Simulation summary

With HSE, we obtain for Ir7PdSi4 (I-42m, #121) a bulk modulus K of 269 GPa.
With r2SCAN+rVV10, we obtain for NiBa2Sb2 (C2/m, #12) an electronic density of states N(EF) with SO coupling of 0.61 per eV per atom.
With HSE, we obtain for Y2C3N6 (C2/m, #12) (-2.4% biaxial strain parallel to (001)) a mean atomic volume of 12.2 Å^3/atom.
With r2SCAN+rVV10, we obtain for amorphous 84.4SnO2-15.6In2O3 (mol%) (remark: a learned potential made the glass) a Cahill-Pohl minimum thermal conductivity at 300 K of 0.95 W/mK, a glass-limit thermal conductivity from Cahill's formula for T ≫ ΘD of 1.1 W/mK, a compressional wave velocity of 5.17 km s⁻¹ and a transverse speed of sound of 2.63 km s⁻¹.
With r²SCAN, we obtain for hexagonal K2SiF6 a static εr of 5.5.
Calculations on ordered Si0.5Sn0.5 (P-6m2, #187) (-2% biaxial strain parallel to (0001)) with PET-OMAD-S (machine-learned potential) yield an energy relative to the unstrained structure of 8.680 meV atom⁻¹ and an average in-plane normal stress (+ tensile, − compressive) of -2.643 GPa.
With r2SCAN+SOC, we obtain for holes in TlAs2O6 (P-31m, #162) a thermoelectric power at 900 K and a carrier density of 1e+18 cm⁻³ of 784 uV/K, a thermoelectric power at 900 K and a carrier density of 1e+19 cm⁻³ of 587 uV/K, a thermoelectric power at 900 K and a carrier density of 1e+20 cm⁻³ of 388 uV/K and a thermoelectric power at 900 K and a carrier density of 1e+21 cm⁻³ of 188 uV/K.
With Hartree-Fock, we obtain for SbAsTe3 (P21/m, #11) a calculated Eg of 4.23 eV.
With r²SCAN, we obtain for KSbTe2 (R3m) a directionally averaged hole effective mass (harmonic mean) of 0.815 m₀, an isotropic shear modulus μ (Hill approximation) of 15.97 GPa, an aggregate Young's modulus Y (VRH) of 40.39 GPa, a c11 of 50.89 GPa and a c12 of 18.16 GPa.
With r²SCAN, we obtain for MoW2Si6 (Fmmm, #69) a lattice parameter a of 4.539 angstrom, a unit-cell edge length b of 7.809 angstrom, a cell length c of 13.61 angstrom, a crystal density of 8.705 g/cm3 and an average distance from each atom to its closest neighbor of 2.586 angstrom.
Calculations on holes in PbRb2Cl6 (Fm-3m, #225) with r2SCAN+SOC yield a thermoelectric power at 900 K and a carrier density of 1e+18 cm⁻³ of 823 uV/K, a thermoelectric power at 900 K and a carrier density of 1e+19 cm⁻³ of 630 uV/K, a thermoelectric power at 900 K and a carrier density of 1e+20 cm⁻³ of 432 uV/K and a thermoelectric power at 900 K and a carrier density of 1e+21 cm⁻³ of 235 uV/K.
With r2SCAN+rVV10 with HSE06 band edges, we obtain for SrFI on GaS (remark: this method failed a lab check: barrier for holes) a valence band offset Ev(bottom layer) − Ev(top layer) of 0.388 eV.